Calculated properties

GdPd2Si (space group Pnma) was studied in PBEsol+DMFT, where its Sommerfeld constant equals 3.420 mJ/(mol K²).